First-principles data

- (010)-oriented monoclinic AgGaSi2P4 surface [Pc]: r²SCAN+rVV10 surface energy 0.90 J/m²
- Mg3Co2 [P4132], (310) surface: r2SCAN meta-GGA surface energy 1.15 J/m²
- (001)-oriented tetragonal Lu2RuAl surface [P4/mmm]: r2SCAN meta-GGA surface energy 1.38 J/m²
- (110)-oriented cubic HfZn surface [Pm-3m]: r2SCAN meta-GGA surface energy 1.95 J/m²
- (01-12)-oriented rhombohedral Fe3Ga2 surface [R-3m]: r2SCAN meta-GGA (remark: perhaps lowered by a distortion) surface energy 1.55 J/m²
- (10-11)-oriented trigonal LiBi9Si6O26 surface [P3]: r2SCAN meta-GGA (remark: perhaps lowered by a distortion) surface energy 0.89 J/m²
- (001)-oriented tetragonal YbNi4P2 surface [P42/mnm], 7.1 Å film: MACE-MPA-0 (machine-learned potential) surface energy 1.86 J/m²
- (100)-oriented orthorhombic MgZr2O5 surface [Cmcm], terminated by MgZr2O5 over MgZr2O5: r2SCAN meta-GGA surface energy 1.06 J/m²
- (010)-oriented orthorhombic BiIn2O2F5 surface [Pnma]: r²SCAN+rVV10 surface energy 0.74 J/m²
- (110)-oriented orthorhombic Mg2Al4Si5O18 surface [Cccm], terminated by half a plane of Al2Si2 over 4 O: r2SCAN meta-GGA surface energy 1.80 J/m²
- (130)-oriented orthorhombic Ho3Pd3Ga8 surface [Immm]: r2SCAN meta-GGA surface energy 1.36 J/m²
- (121)-oriented tetragonal ordered BeSn0.5Ge0.5P2 surface [I-4]: r2SCAN meta-GGA surface energy 1.11 J/m²